First-principles data

| Compound | Space group | Theory | Result |
|---|---|---|---|
| monoclinic C₁₆H₁₉NO₄ | P2₁ | r²SCAN+rVV10 | hole effective mass along b 20 m0; hole effective mass at 7° from the a axis 44 m0 |
| orthorhombic ScZr₂N₃ | Immm | r2SCAN meta-GGA | logarithmic average phonon frequency ω_log in r2SCAN 36.7 meV; intrinsic London penetration depth calculated with r²SCAN 35 nm; ξ_clean (r²SCAN) 281 nm; relative spread of the superconducting gap Δ_k across the Fermi surface in r2SCAN 46 %; electron–phonon coupling constant times mean square phonon energy in r2SCAN 995 meV² |
| orthorhombic Cs₂CuNbS₄ | Fddd | r2SCAN meta-GGA | r2SCAN gap without SOC 2.19 eV |
| MnPt5Si | P4/mmm | r2SCAN meta-GGA | shear elastic modulus 85.2 GPa; E 227 GPa; Poisson's ratio 0.33; crystal density 16.5 g/cm^3; hydrostatic bulk modulus 222 GPa; elastic anisotropy index Aᵁ 0.39 |
| monoclinic NiRhCu₂ | C2/m | r2SCAN meta-GGA | bare plasma frequency ω_pl 5.79 eV; r.m.s. Fermi speed 4.23 ×10⁵ m/s; electrical resistivity times electron MFP 7.05 ×10⁻¹⁶ Ω m²; ħω_p,min 4.83 eV; largest principal plasma frequency 6.55 eV; best-axis ρλ 5.63 ×10⁻¹⁶ Ω m² |
| In4GeSb2Te | I-42m | HSE06 + SOC | intrinsic carrier concentration at 300 K 8.7e+15 cm⁻³; intrinsic carrier concentration at 600 K 2.7e+17 cm⁻³; intrinsic carrier concentration at 900 K 1.2e+18 cm⁻³ |
| cubic PbS (100)/PbFCl-type LaSF (001) stack | - | r²SCAN+rVV10 with HSE06 band edges | valence band offset of the film with respect to the substrate 1.72 eV |
| trigonal Mg₅MnSb₄ | P3m1 | r²SCAN+rVV10 | ΔE_hull 27 meV atom⁻¹; cohesive energy 2.79 eV atom⁻¹; crystal density 4.33 g/cm^3; formation enthalpy with spin-orbit coupling -0.416 eV atom⁻¹ |
| monoclinic CaNiN₂ | C2/m | r2SCAN meta-GGA | atomic volume 14 A^3/atom |
| triclinic FeCoRhSbAs₄ | P1 | r²SCAN+rVV10 | maximum on-site magnetic moment 2.16 μB; saturation magnetic polarisation J_s 0.00 T; absolute spin polarisation at the Fermi level 0.00 % |
| Fm-3m LiF(100) on Fm-3m MgSe(100) | - | r²SCAN+rVV10 | ideal work of separation (W_sep) 0.403 J/m2; closest atomic contact across the interface 2.22 angstrom; interface dipole Δ -1.85 eV |
| monoclinic In₂AlPTe₃ | Cm | PET-OMat-S (machine-learned potential) | compression modulus 30 GPa |